Computed values

Q: What does r²SCAN with HSE06 band edges give for an Y_Ca center in monoclinic Ca₄LaO(BO₃)₃ (lanthanum calcium oxyborate) [Cm, #8] (4b position, fractional coordinates 0, 0.11, 0, optimal growth conditions for forming the defect)?
A: The formation energy (charge +1, Fermi level at VBM) is -3.65 eV and the formation energy (charge -1, Fermi level at VBM) is 6.84 eV.

Task: estimate the r²SCAN with HSE06 band edges result for Mo vacancy in In6MoO12 [R-3] (in the growth that favours it most).
Answer: formation energy (charge +4, Fermi level at VBM) 0.51 eV, formation energy (charge +3, Fermi level at VBM) 1.96 eV, formation energy (charge +1, Fermi level at VBM) 6.33 eV, formation energy (charge -1, Fermi level at VBM) 9.83 eV, formation energy (charge -2, Fermi level at VBM) 11.95 eV and formation energy (charge -3, Fermi level at VBM) 14.34 eV

Task: estimate the r²SCAN with HSE06 band edges result for Pt vacancy in PtS [P42/m] (site 2e at 0 0 0.25, in the growth that favours it most).
Answer: formation energy (charge 0, Fermi level at VBM) 2.54 eV, formation energy (charge -1, Fermi level at VBM) 2.60 eV and formation energy (charge -2, Fermi level at VBM) 2.83 eV

Q: What does r²SCAN with HSE06 band edges give for a Mg_Al center in rhombohedral ordered Ga₁.₅Al₀.₅O₃ [R3̄, #148] (at the chemical potential limit most favorable to the defect)?
A: The formation energy (charge +1, Fermi level at VBM) is 1.99 eV, the formation energy (charge 0, Fermi level at VBM) is 2.22 eV and the formation energy (charge -1, Fermi level at VBM) is 3.35 eV.